Computed values

PBEsol run on Cd6Te5Se (#23) finished: mean separation ⟨d⟩ between selenium and its 4 closest neighbors = 2.685 Å